| Formula | Space group | Method | Remark | Result |
|---|---|---|---|---|
| TiNbCuAl₃ | R3m, no. 160 | PET-OMat-S (machine-learned potential) | - | volume of the conventional unit cell (hexagonal axes, 18 atoms) 275.5 Å³ |
| TaMoS₄ | C2/m, no. 12 | PBE+D3(BJ) | - | volume of the conventional unit cell (Z = 4) 432.6 Å³ |
| In2ZrSe3 | P21/m | r2SCAN | - | volume of the conventional unit cell (12 atoms) 342.0 Å³ |
| Ru₃Ni₂Al₅ | P2/m, no. 10 | r2SCAN+rVV10 | - | volume of the conventional unit cell 126.2 Å³; number of formula units Z 1 |
| WCu₃ | Pmm2, no. 25 | EAM (force field) | - | volume of the conventional unit cell 53.68 Å³; number of atoms in the cell 4 |
| La2ScAg | P4mm | PBEsol | - | volume of the conventional unit cell (4 atoms) 106.8 Å³ |
| ZrCuGe₂ | P4/nmm, no. 129 | r2SCAN | - | volume of the conventional unit cell (Z = 2) 131.9 Å³; volume per atom 16.49 Å³ |
| Ge4SSe2Te | Pm | optB88-vdW | - | volume of the conventional unit cell (8 atoms) 207.6 Å³ |
| chalcocyanite (CuSO₄) | - | RPBE | it relaxed far from the starting structure | volume of the conventional unit cell (Z = 4) 324.2 Å³ |
| Ba₂P₂S₆ | P2₁/c, no. 14 | r2SCAN+rVV10 | - | volume of the conventional unit cell (Z = 2) 510.0 Å³; volume per atom 25.50 Å³ |
| AgCu7 | I4/mmm | MACE-MPA-0 (machine-learned potential) | - | volume of the conventional unit cell 205.0 Å³; number of formula units Z 2 |
| NbCoSi | P6̄2m, no. 189 | PET-OMat-S (machine-learned potential) | - | volume of the conventional unit cell (9 atoms) 122.2 Å³; volume per atom 13.57 Å³ |
| Tl2Cu(SO4)2·6H2O | P21/c | r2SCAN | - | volume of the conventional unit cell (Z = 2) 676.4 Å³ |
| LaPtAs | I4₁md, no. 109 | PBEsol | - | volume of the conventional unit cell 265.0 Å³; number of atoms in the cell 12; volume per atom 22.08 Å³ |
| Mn₆ZnSiN₂ | P4/mmm, no. 123 | r2SCAN | doubtful | volume of the conventional unit cell 122.9 Å³; number of formula units Z 1 |
| K₂SrZn₂Se₃S | P1̄, no. 2 | r2SCAN | - | volume of the conventional unit cell 496.8 Å³; number of formula units Z 2 |
| Hg₃ZnSe₂Te₂ | Pmm2, no. 25 | AM05 | - | volume of the conventional unit cell 237.6 Å³; number of formula units Z 1; volume per atom 29.70 Å³ |
| CaIn | Pm-3m | PBE | - | volume of the conventional unit cell 57.96 Å³; number of atoms in the cell 2 |
| GdBiTe₃ | R3m, no. 160 | r2SCAN | - | volume of the conventional unit cell (hexagonal axes) 542.4 Å³; number of atoms in the cell 15 |
| HgTe | F-43m | MACE-MPA-0+D3(BJ) (machine-learned potential) | - | volume of the conventional unit cell 283.4 Å³; number of atoms in the cell 8; volume per atom 35.42 Å³ |
| TbCoNiSi₆ | Cmcm, no. 63 | r2SCAN | - | volume of the conventional unit cell 546.1 Å³; number of formula units Z 4 |
| FeCoB₂ | Amm2, no. 38 | PET-OMat-S (machine-learned potential) | - | volume of the conventional unit cell 62.86 Å³; number of formula units Z 2 |
| LiMgH₃ | R3c, no. 161 | r2SCAN | - | volume of the conventional unit cell (hexagonal axes, 30 atoms) 280.8 Å³; volume per atom 9.360 Å³ |
| WVO₄ | P4̄2₁m, no. 113 | MACE-MPA-0 (machine-learned potential) | doubtful: it relaxed to a cell whose proportions differ from the given one's by over 8% | volume of the conventional unit cell 138.3 Å³; number of atoms in the cell 12 |